First-principles data

crystal	symmetry	system	theory	remark	result	expt.
Ge₂TeSe	P4/mmm	-0.5% uniaxial strain along [110]	SCAN+rVV10	-	V/N 24 Å³/atom	-
Y2Se	P-3m1	-	r²SCAN+rVV10	-	largest magnetic moment from the spin density integrated over an atomic sphere 0.24 μB	-
Mn₃RuS₆	R3̄	-	r²SCAN with spin–orbit coupling	-	m_orb(Ru) for M ∥ c -0.004 μB; m_orb(S) for M ∥ c 0.002 μB; orbital moment of Ru for a-axis magnetisation 0.015 μB; orbital moment of S for a-axis magnetisation 0.002 μB	-
ErOsB₄	Pbam	-	DFT (r2SCAN)	-	ρλ figure of merit along the worst transport axis 35.0 ×10⁻¹⁶ Ω m²	-
In₂NbBr₄Cl₂	C2/m	-	r²SCAN+rVV10	-	E_above_hull 60 meV per atom; cohesive energy of the solid 3.37 eV atom⁻¹; D_calc 4.52 g/cm3	-
Ac₄O₂S₃F₂	P3̄m1	at 300 K	DFT (r2SCAN)	-	phonon frequency below which 50% of the heat is carried for a grain size of 100 nm 70 1/cm; phonon frequency below which 90% of the heat is carried for a grain size of 100 nm 133 1/cm	-
hafnium diphosphide	Pnma	holes	HSE06 with spin–orbit coupling	-	thermoelectric power (TEP) at 300 K with doping of 1e+18 per cubic centimetre 1 μV K⁻¹; thermoelectric power (TEP) at 300 K with doping of 1e+19 per cubic centimetre 1 μV K⁻¹; thermoelectric power (TEP) at 300 K with doping of 1e+20 per cubic centimetre 2 μV K⁻¹; thermoelectric power (TEP) at 300 K with doping of 1e+21 per cubic centimetre 8 μV K⁻¹	-
LaYMn2Rh2P4	C222	-	MACE-MPA-0 (machine-learned potential)	-	ΔH_f -1.0 eV atom⁻¹	-
MoMnAl	I4mm	-	DFT (r2SCAN)	-	ΔH_f -0.1 eV atom⁻¹	-
V₃SBr₆Cl	Cm	-	r²SCAN+U+rVV10	-	μ_S -0.09 μB	-
Nb₂Te₉	P1̄	-	hybrid DFT (HSE06)	-	calculated smallest valence-to-conduction band separation at the same k-point 1.02 eV; bandgap calculated with spin–orbit coupling (SOC) 0.91 eV; calculated min. direct gap (incl. SOC) 1.00 eV	-
CsRbReO₄	I4̄	-	r²SCAN+rVV10 shifted to the HSE06 gap	-	index of refraction at 589 nm for light polarized perpendicular to the c-axis 1.76; n (E ∥ c, λ = 589 nm) 1.62	-
Ba₂Ge₃	Imm2	-	DFT (r2SCAN)	-	Ba 5d partial density of states at the Fermi level per eV per Ba atom 0.42; Ge 4s partial density of states at the Fermi level per eV per Ge atom 0.016; Ge 4p partial density of states at the Fermi level per eV per Ge atom 0.42	-
C22H22CoN4O6	P-1	-	r²SCAN+rVV10	-	N 2p orbital occupancy per atom 3.3; nitrogen 2p band centre (filled states only, valence band top at zero) -4.83 eV; H 1s orbital occupancy per atom 0.6; hydrogen 1s band centre (filled states only, valence band top at zero) -6.66 eV; Co 3d orbital occupancy per atom 7.2; cobalt 3d band centre (filled states only, valence band top at zero) -1.81 eV	-
MnGa₄O₈	C2/m	-	r²SCAN+U and HSE06	-	static dielectric constant κ 12	-
(101̄1) Zr₂Ru₃Sb₂ surface	R3m	terminated by a half-occupied layer of Sb, with Ru, Zr, Ru, Sb and Ru beneath, from the bulk band edges	DFT (r2SCAN)	-	valence band maximum below the vacuum level 4.0 eV	-
Sr₂Zn₃In₄Sn	P4̄m2	-	DFT (r2SCAN)	-	interband contribution to ε_2 at 0.5 eV 49; interband contribution to ε_2 at 0.75 eV 29; interband contribution to ε_2 at 1 eV 20; interband contribution to ε_2 at 1.25 eV 20; interband contribution to ε_2 at 1.5 eV 28; interband contribution to ε_2 at 2 eV 25	-
Mo₂SnPbO₈	P2₁	-	GAM	-	ΔH_f -1.6 eV atom⁻¹	-
CoSc₂IrO₈	Cmmm	-	r²SCAN+U	-	modulus of elasticity in shear 72.9 GPa; tensile modulus 192 GPa; Poisson ratio 0.32; D_calc 5.74 g/cm3; modulus of hydrostatic compression 174 GPa; elastic anisotropy index Aᵁ 3.1	-
Sc₄O₃	I4/mmm	on the lattice of Y4O3	DFT (PBEsol)	-	density of states within about 0.2 eV of the Fermi energy 0.809 states/eV per atom	-
hexagonal boron nitride	-	Al_B-B_N associate	hybrid DFT (HSE06)	Al_B–B_N(+3) may not be converged; B_N(+1) may not be converged	complex binding energy (energy cost of separating the pair) for Al_B[0] + B_N[+] + 2 h⁺ -> (Al_B-B_N)[3+] 3.26 eV	-
pyrite FeS2	Pa-3	-	B3LYP	-	bulk modulus 110 GPa	bulk modulus = 139.5 GPa (pyrite, 298 K)
SbTe₃O₈	Ia3̄	-	DFT (r2SCAN)	-	principal EFG component V_zz at the Sb site -2.18 ×10²¹ V/m²; Sb quadrupolar asymmetry parameter η_Q 0.00; size of the Sb NMR quadrupolar coupling C_Q 28.6 MHz; Sb NQR frequency ν_NQR (highest line) 8.58 MHz; principal EFG component V_zz at the Te site -45.3 ×10²¹ V/m²; Te quadrupolar asymmetry parameter η_Q 0.56	-
Nb₃WFe₂	P4/mmm	spins alternating (100) planes	DFT (r2SCAN)	-	V/N 15 Å³/atom	-